Sr2Cu2HgO2Se2 (space group I4/mmm) by LDA -> calculated energy gap 0.00 eV
CeAgI6 (space group P-1) by r²SCAN+rVV10 -> E_f -0.82 eV/atom
LuInTe2 (space group R3m) by N12 -> mean atomic volume 31.9 Å³ per atom
La2ScCrS6 (space group P21/c) by r²SCAN shifted to the HSE06 gap -> refractive index for 589 nm light polarised at an angle of 17° to the a-axis 3.05, n (λ = 589 nm, E at 51° to c) 3.11, index of refraction for b-polarized light (589 nm) 3.24
Ac3MgIr (space group Imm2) by r²SCAN+rVV10 -> rigidity modulus 18 GPa, modulus of elasticity in tension 47 GPa
YZrPd2 (space group Amm2) by r2SCAN -> real dielectric function ε1(633 nm) -1.0, imaginary part of the dielectric constant at a wavelength of 633 nm 19
Pd2HgAl (space group P4/mmm), (001) facet by r2SCAN -> specific surface energy 0.89 J m⁻²
Ba4NiSbO8 (space group Cmmm) by r²SCAN+U -> energy offset ΔE to the next same-spin valence band 0.00 eV
SrCa4O5 (space group C2/m), Cl on O's site, site 2c at 0 0 0.5, in the growth that favours it most by r²SCAN with HSE06 band edges (remark: further charges may be stable) -> defect formation energy at the valence band maximum (q = +1) -2.17 eV, defect formation energy at the valence band maximum (q = 0) 2.97 eV
Sr2Mg4Au3Zn (space group P-4m2) by r2SCAN -> first-neighbor distance r(Mg–Au) 2.67 Å, first-neighbor distance r(Mg–Zn) 2.69 Å, first-neighbor distance r(Sr–Au) 3.49 Å
YPSe2S2 (space group P-1) by r²SCAN+rVV10 -> vibrational Helmholtz energy A_vib at 50 K 40 meV atom⁻¹, vibrational Helmholtz energy A_vib at 100 K 36 meV atom⁻¹, vibrational Helmholtz energy A_vib at 200 K 18 meV atom⁻¹, vibrational Helmholtz energy A_vib at 298 K -10 meV atom⁻¹, vibrational Helmholtz energy A_vib at 600 K -136 meV atom⁻¹, vibrational Helmholtz energy A_vib at 1000 K -361 meV atom⁻¹
EuMnOsP2 (space group I-4m2) by r2SCAN -> modulus of the manganese nuclear quadrupole coupling e²Qq/h 25.5 MHz, position of the highest-frequency peak in the manganese NQR spectrum 7.59 MHz, EFG Vzz (P) -1.27 ×10²¹ V/m², ηQ(P) 0.97
TiCr2 (space group Fd-3m), V substituting for Ti, 1 in 8 by PBEsol -> density of states N(E) averaged over approximately EF ± 0.4 eV 0.652 states/eV per atom
melt-quenched amorphous Al25Hf12.5O62.5 (at.%), P-for-Al substitution (PAl), site-averaged by HSE06 (remark: this method failed its lab check; a learned potential made the glass) -> charge-state transition level (0/+2) referenced to the VBM 3.55 eV, charge-state transition level (0/+2) under the CBM 2.18 eV
PdGaF5 (space group Immm) by r2SCAN -> 2p orbital population per F atom (occupied states) 5.6, barycentre of the filled part of the F 2p band referenced to the valence band edge Ev -3.70 eV
NiAu2Sn4 (space group C2/m) by r2SCAN -> 46 component of the elastic stiffness tensor in Voigt notation 23.9 GPa